{"formula": "ThSi2-type yttrium disilicide", "sg": "I4₁/amd", "xc": "HSE06", "volume of the conventional unit cell [Å³]": 229.2, "number of atoms in the cell": 12, "volume per atom [Å³]": 19.10}
{"formula": "ordered HfTa₀.₇₅Nb₀.₂₅N", "sg": "I4mm", "xc": "r2SCAN+SOC", "cell volume [Å³]": 337.9, "number of atoms in the cell": 24}